Computed values

With r²SCAN+rVV10, we obtain for C14H9IN2 (P-1) an energy above hull of 298 meV/atom, a cohesive energy of 5.28 eV/atom, a density of 1.91 g/cm³ and a formation energy with spin-orbit coupling of 0.102 eV/atom.
With r²SCAN+rVV10, we obtain for SrN2I2 (C2/m) an energy above hull of 24 meV/atom, a cohesive energy of 4.05 eV/atom, a density of 3.25 g/cm³ and a formation energy with spin-orbit coupling of -1.150 eV/atom.
With r²SCAN+rVV10, we obtain for YTeO3(NO3) (Cmce) an energy above hull of 20 meV/atom, a cohesive energy of 4.90 eV/atom, a density of 4.23 g/cm³ and a formation energy with spin-orbit coupling of -1.702 eV/atom.
Calculations on Sr4CrN4 (Pnma) with DFT (r2SCAN) yield an energy above hull of 78 meV/atom, a cohesive energy of 4.21 eV/atom and a density of 4.29 g/cm³.
With DFT (r2SCAN), we obtain for NbVO5 (P4/nmm) an energy above hull of 8 meV/atom, a cohesive energy of 6.33 eV/atom and a density of 3.96 g/cm³.
With r²SCAN+rVV10, we obtain for Rb3NpSe4 (P2/c) an energy above hull of 57 meV/atom, a cohesive energy of 3.70 eV/atom, a density of 4.86 g/cm³ and a formation energy with spin-orbit coupling of -1.433 eV/atom.
With r²SCAN+rVV10, we obtain for EuGa2Br8 (C2/m) an energy above hull of 8 meV/atom, a cohesive energy of 3.14 eV/atom and a density of 4.17 g/cm³.
With DFT (r2SCAN), we obtain for GeSi2As4 (I-42m) an energy above hull of 70 meV/atom, a cohesive energy of 3.56 eV/atom and a density of 4.55 g/cm³.
With r²SCAN+U, we obtain for Tl2MnVF6 (Fm-3m) an energy above hull of 2 meV/atom, a density of 6.96 g/cm³ and a formation energy with spin-orbit coupling of -2.553 eV/atom.
With r²SCAN+rVV10, we obtain for Rb3K4NaCl8 (R-3m) an energy above hull of 27 meV/atom, a cohesive energy of 3.35 eV/atom and a density of 2.40 g/cm³.
With DFT (r2SCAN), we obtain for BaRuV2O8 (P-3) an energy above hull of 39 meV/atom, a cohesive energy of 5.76 eV/atom and a density of 4.34 g/cm³.
With DFT (r2SCAN), we obtain for Ag6MgF8 (R-3) an energy above hull of 24 meV/atom, a cohesive energy of 3.40 eV/atom and a density of 6.73 g/cm³.